Simulation summary

| crystal | symmetry | theory | remark | result |
|---|---|---|---|---|
| Y2Au3Ge | Pmm2, no. 25 | PET-OMat-S (machine-learned potential) | - | conventional cell volume 128.6 Å³; number of formula units Z 1; volume per atom 21.43 Å³ |
| Tb2Te3 | Fddd, no. 70 | r2SCAN+rVV10 | - | unit cell volume 2778 Å³; number of atoms in the cell 80 |
| NbCoAg | P6_3/mmc, no. 194 | HSE06 hybrid DFT | doubtful | unit cell volume 94.61 Å³; number of formula units Z 2 |
| Li3B13N14 | Pm | r2SCANh | - | unit cell volume (30 atoms) 273.3 Å³ |
| Sn4SeS3 | Pm-3m, no. 221 | PET-OMat-S (machine-learned potential) | - | cell volume V 205.7 Å³; number of formula units Z 1; volume per atom 25.71 Å³ |
| Al3PAsSb | P3m1, no. 156 | optPBE-vdW | - | volume of the unit cell (Z = 1) 149.3 Å³; volume per atom 24.88 Å³ |
| ScVMnCo | P4mm, no. 99 | PET-OMat-S (machine-learned potential) | - | unit cell volume 54.18 Å³; number of atoms in the cell 4 |
| Ni3In | P6_3/mmc, no. 194 | r2SCAN meta-GGA | - | cell volume (8 atoms) 101.3 Å³ |
| CaSrTi2O6 | Fm-3m | GGA-PBEsol | - | volume of the unit cell (40 atoms) 464.0 Å³; volume per atom 11.60 Å³ |
| Na2ReBr6 | P-31m, no. 162 | r2SCAN+rVV10 | - | cell volume (9 atoms) 266.4 Å³ |
| Cu2SiSe3 | Imm2, no. 44 | PET-OMat-S (machine-learned potential) | - | unit cell volume 256.1 Å³; number of atoms in the cell 12 |
| Sc2Pd3Ag | P4mm | SevenNet-0 (machine-learned potential) | - | volume of the unit cell 104.9 Å³; number of atoms in the cell 6 |
| VNb2Mn3 | I4/mmm | MACE-MPA-0 (machine-learned potential) | - | cell volume (Z = 4) 328.2 Å³; volume per atom 13.68 Å³ |
| TiTaC2 | P4/mmm, no. 123 | PET-OMat-S (machine-learned potential) | - | unit cell volume (4 atoms) 42.99 Å³ |
| HfRh3 | Pm-3m | revTPSS | - | volume of the conventional unit cell (4 atoms) 59.08 Å³; volume per atom 14.77 Å³ |
| Cs2PbCdBr3Cl3 | R3 | r2SCAN+rVV10 | - | conventional cell volume (hexagonal axes) 1019 Å³; number of formula units Z 3 |
| VNiCl4I2 | C2/m, no. 12 | rVV10 | - | conventional cell volume 426.5 Å³; number of formula units Z 2; volume per atom 26.65 Å³ |
| Y3NiPd2Al3 | P-6 | GGA-PBE | - | unit cell volume (9 atoms) 175.9 Å³ |
| EuIr4B4 | P4_2/n, no. 86 | PBE+U | - | unit cell volume 237.1 Å³; number of atoms in the cell 18 |
| ScTaN2O | P4mm, no. 99 | WC | - | unit cell volume 68.78 Å³; number of atoms in the cell 5 |
| CrB-type SrSi | Cmcm, no. 63 | r2SCAN meta-GGA | - | volume of the unit cell (Z = 4) 221.4 Å³ |
| Hf2Cu5In | R-3m, no. 166 | r2SCAN meta-GGA | - | unit cell volume (hexagonal axes) 358.3 Å³; number of atoms in the cell 24 |
| RbLiBr2 | Immm, no. 71 | WC | - | volume of the unit cell 495.8 Å³; number of formula units Z 4; volume per atom 30.99 Å³ |
| Sr3ZrSi2O9 | P-3m1, no. 164 | r2SCAN meta-GGA | - | unit cell volume (15 atoms) 166.3 Å³ |
| LaPt4CuAl2 | C2/m, no. 12 | r2SCAN meta-GGA | - | unit cell volume (Z = 2) 277.7 Å³ |
| Cd3SeTe2 | P3m1, no. 156 | Stillinger-Weber (force field) | - | unit cell volume (12 atoms) 381.6 Å³ |
| PbZn2CdSSe3 | Pmm2, no. 25 | SCAN+rVV10 | - | cell volume V 211.4 Å³; number of formula units Z 1; volume per atom 26.43 Å³ |
| LuCd2 | P6/mmm | r2SCAN meta-GGA | - | unit-cell volume (3 atoms) 69.18 Å³ |
| Ga2AsN3 | R3 | r2SCAN meta-GGA | - | unit cell volume (hexagonal axes, Z = 6) 452.2 Å³; volume per atom 12.56 Å³ |
| Rb2AgF5 | P4/mmm | r2SCAN meta-GGA | - | unit-cell volume 159.6 Å³; number of formula units Z 1 |
| Cr2BeSi3 | P3_112, no. 151 | r2SCAN meta-GGA | - | unit cell volume (Z = 3) 202.3 Å³ |
| Ni8Zn | I4/mmm, no. 139 | r2SCAN meta-GGA | - | cell volume V 192.8 Å³; number of formula units Z 2 |